Calculated properties

crystal	symmetry	functional	remark	result
Mg2OsH6	No. 225	r2SCAN	-	E_form -0.40 eV per atom
Ti5NbSb2	No. 115	r2SCAN+rVV10	-	crystallographic density Dx 6.72 g/cm^3; decomposition energy ΔEd (compound minus competing phases) 0 meV per atom; cohesion energy 5.07 eV per atom; total DOS at the Fermi energy 0.65 per eV per atom
RbHgPuTe3	P21/m	r2SCAN+rVV10	-	EFG Vzz (Rb) 1.72 ×10²¹ V/m²; Rb quadrupolar asymmetry parameter ηQ 0.06; Rb NQCC (absolute value) 5.55 MHz; position of the highest-frequency peak in the rubidium NQR spectrum 2.77 MHz
hexagonal YPO4	P6222	r2SCAN	-	1D u_rms(Y) at 298 K 0.072 angstrom; 1D u_rms(P) at 298 K 0.073 angstrom; 1D u_rms(O) at 298 K 0.096 angstrom
NaUI4Br2	No. 5	r2SCAN+U	-	effective mass of holes in a direction inclined at 3° to [101] 1.4 m_e; effective mass of holes in the b direction 4.9 m_e; effective mass of holes in a direction inclined at 2° to [10−1] 8.8 m_e
trigonal selenium	-	r2SCAN and r2SCAN+rVV10	-	highest infrared-active longitudinal optical mode frequency 222 cm-1
Zr6ZnGa	No. 123	r2SCAN	-	σ_abs/V for a small spherical nanoparticle in water at λ = 400–700 nm 15 μm²/μm³; σ_abs/V for a small spherical nanoparticle in water at λ = 700–1350 nm 3.8 μm²/μm³
CaYMg2	Fm-3m	r2SCAN	-	mean Ca Bader volume 16.7 Å^3; mean Y Bader volume 27.9 Å^3; mean Mg Bader volume 36.2 Å^3
Mn2FeRh9	No. 123	r2SCAN	-	density of states at the Fermi level 0.91 per eV per atom
CrPTeS3	No. 12	HSE06	-	computed minimum vertical gap between the valence and conduction bands 1.97 eV; computed Eg (with SOC) 1.55 eV
ordered Bi2Se0.5S2.5	No. 12	r2SCAN + spin-orbit coupling	The undoped crystal's own electrons and holes change the coefficient by 10 μV/K or more up to 10¹⁸ per cm³ at 300 K, up to 10²⁰ at 600 K and up to 10²⁰ at 900 K, and the second set's often at heavier doping and lower temperature too. Those values, of which some even have their sign reversed, hang on the gap, and on giving electrons and holes the same relaxation time. r2SCAN usually makes a gap too narrow. HSE06 gives these bands a gap of 0.44 eV	undoped electrical conductivity over relaxation time at 300 K 0.045 ×10¹⁸ per Ω m s; undoped electrical conductivity over relaxation time at 600 K 1.3 ×10¹⁸ per Ω m s; undoped electrical conductivity over relaxation time at 900 K 4.9 ×10¹⁸ per Ω m s
Sr4AsSe2	No. 63	r2SCAN+rVV10	-	number of electrons outside the atoms per formula unit 0.30